CaPd5 (P6/mmm) by PET-OMat-S (machine-learned potential) → unit cell volume (Z = 1) 110.5 Å³, volume per atom 18.41 Å³
strontium indium arsenide (SrIn2As2) (P2/m) by r2SCAN+rVV10 → unit cell volume 556.8 Å³, number of formula units Z 4, volume per atom 27.84 Å³
ScMg3In (R3m) by r2SCAN meta-GGA → unit cell volume (hexagonal axes, Z = 3) 338.1 Å³
Pb2Zn2SSe3 (Pm) by DFT (PBEsol) → unit cell volume (8 atoms) 205.8 Å³
intermetallic CrPt2 (Immm) by r2SCAN+rVV10 (remark: not the ground state; doubtful) → unit cell volume 82.83 Å³, number of atoms in the cell 6, volume per atom 13.81 Å³
Be2ZnP2 (P-3m1) by r2SCAN meta-GGA → unit cell volume 68.05 Å³, number of atoms in the cell 5
Cu3NbTe2S2 (Cmm2) by DFT (PBEsol) → unit cell volume 360.6 Å³, number of formula units Z 2, volume per atom 22.53 Å³
Pd5Sn (Cmme) by r2SCAN meta-GGA → unit cell volume (24 atoms) 375.0 Å³
thorium molybdenum oxide (ThMo2O6) (Pnma) by r2SCAN+U → unit cell volume 464.0 Å³, number of formula units Z 4, volume per atom 12.89 Å³
hafnium tin oxide (HfSn3O8) (C222) by DFT (PBEsol) → unit cell volume 332.1 Å³, number of formula units Z 2
K2RuO2F4 (C2/m) by r2SCAN meta-GGA (remark: doubtful: two programs disagree under PBEsol) → unit cell volume (18 atoms) 261.3 Å³, volume per atom 14.52 Å³
lutetium beryllium germanide (LuBeGe) (P-6m2) by r2SCAN meta-GGA → unit cell volume (3 atoms) 50.43 Å³, volume per atom 16.81 Å³
SrScCuTe3 (P21/m) by r2SCAN+rVV10 → unit cell volume (Z = 2) 341.9 Å³
cadmium zinc sulfide (Cd3ZnS4) (P-43m) by r2SCAN meta-GGA → unit cell volume 190.7 Å³, number of formula units Z 1
sodium beryllium phosphide (NaBeP) (P63/mmc) by HSEsol → unit cell volume 100.8 Å³, number of formula units Z 2
niobium aluminum carbide (Nb2AlC) (Cm) by BEEF-vdW → unit cell volume (Z = 2) 117.1 Å³, volume per atom 14.64 Å³